DFT results

compound & space group & functional & wire grid's extinction ratio at 365 nm [dB] & wire grid's transmittance at 365 nm [%] \\
\hline
Ta$_2$TeSe$_2$ & P2$_1$/m, No. 11 & Meep, on r2SCAN+rVV10 & 29.1 & 65 \\